Simulation summary

Experimentally, Ti2O3 (R-3c) has an electronic permittivity of 31.2 (in the basal plane, IR reflectance oscillator fit). Calculations on Ti2O3 [C2/c] with r2SCAN+U with independent particles and r2SCAN+U's gap yield a spread of the onset of absorption between polarisations of 0.14 eV, an electronic permittivity by independent particles of 6.86, an absorption coefficient at 589 nm of 17.10 per μm and a limiting solar efficiency of a film 30 nm thick of 10.6 %.